First-principles data

## Ag$_2$PuO$_4$ (space group P2/m, #10)
DFT-r2SCAN results
effective density of valence states at 300 K: 2.4e+19 per cm³
distance to the next valence band of its spin: 0.37 eV
distance to the valence top of the other spin: 0.05 eV

## GdY$_3$O$_6$ (space group C2, #5)
DFT-r2SCAN results
effective density of valence states at 300 K: 4.2e+20 per cm³
distance to the next valence band of its spin: 0.01 eV
distance to the valence top of the other spin: 0.03 eV

## CrVWO6 (space group P-31c)
r²SCAN+U results
effective density of valence states at 300 K: 3.6e+20 per cm³
distance to the next valence band of its spin: 0.00 eV
distance to the valence top of the other spin: 1.72 eV

## TlCuNpS$_3$ (space group Cmcm, #63)
DFT-r2SCAN results
effective density of valence states at 300 K: 2.2e+20 per cm³
distance to the next valence band of its spin: 0.00 eV
distance to the valence top of the other spin: 0.12 eV

## EuCrF$_6$ (space group Fm-3m, #225)
r²SCAN+U results
effective density of valence states at 300 K: 3.5e+21 per cm³
distance to the next valence band of its spin: 0.00 eV
distance to the valence top of the other spin: 2.20 eV

## K2Tl2CrCl6 (space group C2/m)
r²SCAN+U+rVV10 results
effective density of valence states at 300 K: 8.5e+20 per cm³
distance to the next valence band of its spin: 0.68 eV
distance to the valence top of the other spin: 1.64 eV

## Na$_2$Pu$_2$O$_7$ (space group C2/m, #12)
DFT-r2SCAN results
effective density of valence states at 300 K: 2e+20 per cm³
distance to the next valence band of its spin: 0.09 eV
distance to the valence top of the other spin: 0.94 eV

## Ba$_2$CrPuO$_6$ (space group Fm-3m, #225)
r²SCAN+U results
effective density of valence states at 300 K: 4.9e+20 per cm³
distance to the next valence band of its spin: 0.00 eV
distance to the valence top of the other spin: 0.04 eV

## KFePdF$_6$ (space group P312, #149)
r²SCAN+U results
effective density of valence states at 300 K: 1.1e+21 per cm³
distance to the next valence band of its spin: 0.00 eV
distance to the valence top of the other spin: 0.31 eV

## CaRuF6 (space group R-3)
DFT-r2SCAN results
effective density of valence states at 300 K: 5.8e+20 per cm³
distance to the valence top of the other spin: 0.73 eV

## Mn$_7$CrO$_{16}$ (space group P2/m, #10)
r²SCAN+U results
effective density of valence states at 300 K: 3.4e+20 per cm³
distance to the next valence band of its spin: 0.00 eV
distance to the valence top of the other spin: 0.68 eV

## Cd3PuO6 (space group R-3)
DFT-r2SCAN results
effective density of valence states at 300 K: 1e+21 per cm³
distance to the next valence band of its spin: 0.00 eV
distance to the valence top of the other spin: 0.65 eV

## NaEuPO$_4$ (space group Cmcm, #63)
DFT-r2SCAN results
effective density of valence states at 300 K: 1.3e+21 per cm³
distance to the next valence band of its spin: 0.00 eV